First-principles data

## wurtzite CdS in P6₃mc, under an applied pressure of 4 GPa
WC results
calculated band gap: 1.17 eV
expt.: CdS (wurtzite, P63mc) at ambient pressure: band gap 2.45 eV (direct)

## CsIClF in R3m
HSE06 results
calculated least direct gap: 3.93 eV

## ThPb₂Se₄ in I4̄2d
r2SCAN+rVV10 results
lowest optical vibration: 30 cm⁻¹
highest vibration at Γ, with the longitudinal shift: 185 cm⁻¹

## Fe₁₀Mn₁₀B₁₉ in P1
r²SCAN results
density: 6.70 g/cm³
energy above competing phases: 30 meV/atom
cohesive energy: 5.40 eV/atom
states at Fermi level: 0.42 per eV per atom

## wadeite-type TiK₂Si₃O₉
r²SCAN results
formation energy: -2.97 eV per atom
expt.: formation enthalpy -4395.1 kJ/mol (wadeite, 298 K, drop-solution calorimetry)

## NbTaC in P3m1
PBEsol results
remark: without LO-TO splitting
highest zone-center phonon: 650 cm⁻¹

## B2NP in P-4m2
LDA results
remark: doubtful: it includes the strain energy of another functional's geometry
formation energy: -0.54 eV per atom

## WNb₂CaSe₆ in P6̄2m
r²SCAN results
formation energy: -1.16 eV per atom

## UAl₂O₆ in C2/m
DD-r2SCANH with spin-orbit coupling results
excess of the least direct gap over the band gap by DD-r2SCANH: 0.19 eV

## PbBaF₄ in P2₁/m, spin-unpolarized
PBE0 results
formation energy: -3.21 eV per atom

## KLiO in P4/nmm
r²SCAN results
magnetic moment: 0.00 μB per atom

## W5Nb3 in R32
PBE results
remark: doubtful: it includes the strain energy of another functional's geometry
formation energy: 0.10 eV per atom